Task: estimate the r2SCAN result for SrBi2O6 [P6_3/mcm, no. 193] (600 K).
Answer: heat-carrier mean free path (median) 21 nm, median heat-carrier speed 2.2 km s⁻¹ and median τ of heat-carrying phonons 7.8 ps

Task: estimate the r2SCAN result for BaMg3(CO3)4 [R32, no. 155] (600 K).
Answer: heat-carrier mean free path (median) 2.4 nm, median heat-carrier speed 2.6 km s⁻¹ and median τ of heat-carrying phonons 1.1 ps

Q: What does r2SCAN give for Ti3GaC2 [P6_3/mmc, no. 194] (300 K)?
A: The heat-carrier mean free path (median) is 34 nm, the median heat-carrier speed is 4.0 km s⁻¹ and the median τ of heat-carrying phonons is 8.6 ps.

Task: estimate the r2SCAN result for MgAlON [Pca21] (at 300 K).
Answer: heat-carrier mean free path (median) 130 nm, median heat-carrier speed 4.9 km s⁻¹ and median τ of heat-carrying phonons 24 ps